crystalline Cu3Ru/a-Al2O3 gate stack, with 2 O/nm² at the interface; r2SCAN with HSE06 band edges (remark: a learned potential made the glass; doubtful); ΦBp: 2.903 eV